Simulation summary

At the DFT-r2SCAN level, In4BP4Sb [Imm2] shows a volume of the unit cell of 482.1 Å³ and a number of formula units Z of 2.

At the PET-OMAD-S (machine-learned potential) level, Cd4BeSeTe4 [I-4m2] shows a unit cell volume of 607.0 Å³, a number of atoms in the cell of 20 and a volume per atom of 30.35 Å³.

At the HSE12 level, SrCaMg4Ga2Sn2 [Amm2] shows a cell volume V of 507.5 Å³ and a number of atoms in the cell of 20.

According to r²SCAN+rVV10, Sn3SiC2 [P3m1] has a unit cell volume of 112.5 Å³ and a number of formula units Z of 1.

According to PET-MAD-S 1.6 (machine-learned potential), NbW5CN5 [Pm] has a unit cell volume of 124.0 Å³ and a number of atoms in the cell of 12.

According to DFT-r2SCAN, Mg2Zn2SiGeO8 [Cm] has a volume of the conventional unit cell of 319.8 Å³ and a number of formula units Z of 2.

At the CHGNet 0.3.0 (machine-learned potential) level, ZnAl2O4 spinel [Fd-3m] shows a unit cell volume of 546.5 Å³ and a number of atoms in the cell of 56.

At the DFT-r2SCAN level, Pt3Cu4 [R-3] shows a volume of the unit cell (hexagonal axes) of 551.9 Å³ and a number of atoms in the cell of 42.

According to CHGNet 0.3.0 (machine-learned potential), WGe2 (tungsten digermanide) [Fddd] has a unit cell volume of 372.1 Å³, a number of formula units Z of 8 and a volume per atom of 15.50 Å³.

At the DFT-HSE06 level, MgScCu [I4mm] shows a unit cell volume (Z = 2) of 114.7 Å³ and a volume per atom of 19.12 Å³.

At the DFT-r2SCAN level, Ba2CrN3 [Cmcm] shows a cell volume V of 445.7 Å³ and a number of atoms in the cell of 24.

According to DFT-r2SCAN, TiV2W2 [P2_1/m] has a cell volume V of 149.6 Å³ and a number of atoms in the cell of 10.

According to PBEsol+D3(BJ), Mg2AuAlTe4 [I-42m] has a conventional cell volume of 483.3 Å³ and a number of formula units Z of 2.

At the DFT-r2SCAN level, FeCo2B3 [Pnma] shows a conventional cell volume (Z = 4) of 185.3 Å³.

At the DFT-r2SCAN level, Sr3Pt17Au5 [R-3m] shows a unit-cell volume (hexagonal axes) of 1397 Å³ and a number of formula units Z of 3.

According to GFN1-xTB (tight binding), In2GaN3 [Cc] has a unit-cell volume of 375.2 Å³ and a number of formula units Z of 4.

According to DFT-r2SCAN, Ag2AsS3 [Imm2] has a conventional cell volume (Z = 2) of 271.0 Å³.

At the DFT-HSE06 level, W5Ti3 [P-4m2] shows a cell volume of 128.4 Å³, a number of atoms in the cell of 8 and a volume per atom of 16.05 Å³.

At the r²SCAN+rVV10 level, NaCl3 (sodium trichloride) [R-3m] shows a unit cell volume (hexagonal axes, Z = 3) of 332.2 Å³.

According to r²SCAN+rVV10, NbWS5 [P-1] has a cell volume of 1076 Å³, a number of atoms in the cell of 56 and a volume per atom of 19.21 Å³.

According to DFT-PBEsol, Sr3PbMg2Mo2O12 [P42/n] has a conventional cell volume of 490.0 Å³ and a number of formula units Z of 2.

At the DFT-PBEsol level, AuAs [Cmcm] shows a unit cell volume (Z = 4) of 169.5 Å³.

At the PET-OMat-S (machine-learned potential) level, VWO5 [I4mm] shows a cell volume V of 245.3 Å³ and a number of atoms in the cell of 14.

According to DFT-PBE, Ni6ZnAlC2 [P4/mmm] has a cell volume (Z = 1) of 107.4 Å³.